Computed values

According to r2SCAN+rVV10, monoclinic CeSnTe₄Tl₂ (P2/m) has an energy above hull of 37 meV/atom, a cohesive energy of 3.56 eV/atom, a states at Fermi level of 0.92 per eV per atom, an unenhanced Sommerfeld coefficient of 17.28 mJ/(mol K²), a density of 7.06 g/cm³ and a formation energy with spin-orbit coupling of -0.708 eV/atom.
According to r2SCAN meta-GGA, Nb14WIn (P4/mmm) has an energy above hull of 17 meV/atom, a cohesive energy of 6.29 eV/atom, a states at Fermi level of 1.12 per eV per atom, an unenhanced Sommerfeld coefficient of 42.4 mJ/(mol K²), a density of 9.18 g/cm³ and a formation energy with spin-orbit coupling of -0.011 eV/atom.